Computed values

## SrCdHf2O6 (space group Pmc21)
r²SCAN results
bulk modulus: 174 GPa

## tetragonal Np2Zr2O5Se2 (space group I4/mmm, #139)
r²SCAN results
nearest neighbours (Zr–O): 1.95 Å
nearest neighbours (Np–O): 2.57 Å
nearest neighbours (Np–Se): 3.02 Å

## trigonal UCu2As2 (uranium copper arsenide) (space group P-3m1, #164)
r²SCAN results
band centre from the Fermi level (filled shells, As 4s): -11.20 eV
electrons per atom (filled shells, As 4p): 3.9
band centre from the Fermi level (filled shells, As 4p): -3.26 eV

## BaAg2SiTe3Se (space group P1)
r2SCAN with spin–orbit coupling results
remark: The undoped crystal's own electrons and holes change the coefficient by 10 μV/K or more up to 10¹⁹ per cm³ at 600 K and up to 10¹⁹ at 900 K, and the second set's often at heavier doping and lower temperature too. Those values hang on the gap, and on giving electrons and holes the same relaxation time. r2SCAN usually makes a gap too narrow. HSE06 gives these bands a gap of 0.55 eV
undoped conductivity over relaxation time (third, 300 K): 0.011 ×10¹⁸ per Ω m s
undoped conductivity over relaxation time (third, 600 K): 0.24 ×10¹⁸ per Ω m s
undoped conductivity over relaxation time (third, 900 K): 0.83 ×10¹⁸ per Ω m s

## tetragonal Ti-Mn-Hg compound Ti3Mn2Hg (space group P4/mmm, #123)
r²SCAN results
volume: 16.1 Å³/atom

## rhombohedral V4Mn2C5 (vanadium manganese carbide) (space group R-3m, #166)
r²SCAN results
magnetic moment: 0.00 μB/atom

## orthorhombic Y-Ni-Rh compound YNi4Rh (space group Cmmm, #65)
r²SCAN results
states at the Fermi level per eV per atom of its element (Y 4d): 0.26
states at the Fermi level per eV per atom of its element (Ni 3d): 0.82
states at the Fermi level per eV per atom of its element (Rh 4d): 0.96

## Hf2W3 (space group R-3m)
PET-OMAD-S (machine-learned potential) results
volume: 17.3 Å³/atom

## orthorhombic Zn2MnN3 (zinc manganese nitride) (space group Cmc2_1, #36)
r²SCAN results
largest spin moment within a sphere: 1.62 μB
best other order less best altermagnet: -55 meV per magnetic atom

## monoclinic Li2Pb2O5 (lithium lead oxide) (space group C2/m, #12), no spin
r²SCAN results
calculated least direct gap: 1.13 eV

## hexagonal La-Ir-Ga compound LaIrGa (space group P6_3/mmc, #194)
r²SCAN results
calculated band gap with spin-orbit coupling: 0.00 eV

## C16H12N2O8Zn (space group Fdd2)
HSE results
calculated least direct gap: 4.23 eV
calculated band gap with spin-orbit coupling: 4.18 eV

## Ba2CdS2F2 (space group P-4m2)
r²SCAN results
nearest neighbours (Cd–S): 2.60 Å
nearest neighbours (Ba–F): 2.62 Å

## hexagonal Sc-Ir-Sn compound Sc6IrSn2 (space group P-62m, #189)
r²SCAN results
electrons per atom (filled shells, Sn 5p): 3.4
band centre from the Fermi level (filled shells, Sn 5p): -2.35 eV

## tetragonal Hf-Ti-Cu compound HfTi4Cu (space group P4/mmm, #123)
r²SCAN results
absorption of a small sphere in water (400 to 700 nm): 17 μm²/μm³
absorption of a small sphere in water (700 to 1350 nm): 4.0 μm²/μm³

## monoclinic CaYV2O6 (calcium yttrium vanadium oxide) (space group P2_1, #4)
r2SCAN+U results
distance to the next valence band of its spin: 0.06 eV